DFT results

## Ti2VGa (Ama2)
DFT (r2SCAN) results
average atomic basin volume of titanium from Bader analysis: 12.7 Å³
average atomic basin volume of vanadium from Bader analysis: 15.4 Å³
average atomic basin volume of gallium from Bader analysis: 21.4 Å³